DFT results

According to MACE-MPA-0 (machine-learned potential), Ca2AlBiO6 (R3, #146) has a unit cell volume (hexagonal axes, Z = 3) of 397.3 Å³.
At the DFT (LDA) level, Au3Sn2In (P-6m2) shows a unit cell volume of 129.0 Å³ and a number of formula units Z of 1.
At the DFT-PBEsol level, Pb5Sb (R32) shows a cell volume V (hexagonal axes, Z = 3) of 524.6 Å³.
At the DFT-r2SCAN level, CaRh2CuB (P4/mmm, #123) shows a unit-cell volume of 70.70 Å³, a number of formula units Z of 1 and a volume per atom of 14.14 Å³.
According to DFT-r2SCAN, LaRhC2 (Amm2, #38) has a volume of the unit cell of 120.5 Å³, a number of formula units Z of 2 and a volume per atom of 15.06 Å³.
At the MACE-MPA-0 (machine-learned potential) level, HfTiWVO8 (Pm, #6) shows a volume of the unit cell (12 atoms) of 230.2 Å³ and a volume per atom of 19.18 Å³.
At the DFT-HSE06 level, Cu2HgGeSe2S2 (C2, #5) shows a unit cell volume of 348.0 Å³, a number of atoms in the cell of 16 and a volume per atom of 21.75 Å³.
At the GFN1-xTB (tight binding) level, ordered Si0.5Ge0.5 (R-3m, #166) shows a volume of the unit cell (hexagonal axes) of 276.5 Å³, a number of atoms in the cell of 12 and a volume per atom of 23.04 Å³.
According to vdW-DF2, SrGeS2 (R-3m, #166) has a volume of the conventional unit cell (hexagonal axes) of 313.6 Å³ and a number of atoms in the cell of 12.
At the DFT-r2SCAN level, ordered Y2AgIn0.5Ga0.5 (R-3m, #166) shows a unit cell volume (hexagonal axes) of 585.4 Å³, a number of atoms in the cell of 24 and a volume per atom of 24.39 Å³.
According to r2SCAN+rVV10, AuSiP (R3m) has a cell volume (hexagonal axes) of 180.3 Å³ and a number of formula units Z of 3.
At the MACE-MPA-0 (machine-learned potential) level, AlIn2GaO6 (R3, #146) shows a volume of the conventional unit cell (hexagonal axes) of 335.5 Å³ and a number of formula units Z of 3.
According to PET-MAD-S 1.6 (machine-learned potential), Y4P4TeSe3 (Cm) has a unit cell volume (24 atoms) of 534.7 Å³.
At the DFT-PBEsol level, SrAuBi (P6_3mc, #186) shows a cell volume V (Z = 2) of 170.7 Å³ and a volume per atom of 28.44 Å³.
At the PET-OMat-S (machine-learned potential) level, GaTaSe4 (Cmmm, #65) shows a conventional cell volume of 298.5 Å³ and a number of atoms in the cell of 12.
At the rev-vdW-DF2 level, Ge3Bi2Se3Te3 (R3m, #160) shows a unit-cell volume (hexagonal axes, Z = 3) of 925.7 Å³ and a volume per atom of 28.05 Å³.
According to DFT-r2SCAN, LiSrB3S6 (Cc, #9) has a unit cell volume of 929.3 Å³ and a number of atoms in the cell of 44.
At the PET-OMat-S (machine-learned potential) level, Ga4BAs5 (R3m, #160) shows a cell volume (hexagonal axes) of 653.5 Å³, a number of atoms in the cell of 30 and a volume per atom of 21.78 Å³.
At the DFT-r2SCAN level, Gd2LuRhS6 (P2_1/c, #14) shows a volume of the unit cell (Z = 2) of 416.0 Å³.
According to DFT (LDA), NiAu4Ag (P4/mmm) has a cell volume V (6 atoms) of 93.41 Å³.
According to SevenNet-0 (machine-learned potential), MgZnSSe (P3m1, #156) has a cell volume of 187.2 Å³ and a number of formula units Z of 2.
According to DFT (LDA), NbCo4Ag (F-43m, #216) has a volume of the conventional unit cell of 283.2 Å³ and a number of formula units Z of 4.
At the SevenNet-0 (machine-learned potential) level, HgZnO2 (R-3m, #166) shows a conventional cell volume (hexagonal axes) of 170.7 Å³ and a number of formula units Z of 3.
According to DFT (LDA), BaMgPd2Zn2 (P-3m1) has a cell volume (Z = 1) of 120.6 Å³.